DFT-PBE predicts that 10 nm thick TiN with Σ5(310) grain boundaries decorated with both Y and O has an E_sol(Cu) of -0.678 eV, a Cu migration barrier of 1.55 eV and an interfacial energy of the grain boundary of 0.848 J/m^2.